DFT results

According to DFT-HSE06, SbTeI [Pnma] has a computed least direct gap of 1.59 eV.
At the DFT-HSE06 level, Na2LiBr3 [C2/m] shows a computed least direct gap of 5.66 eV, a computed band gap with spin-orbit coupling of 5.48 eV and a computed least direct gap with spin-orbit coupling of 5.48 eV.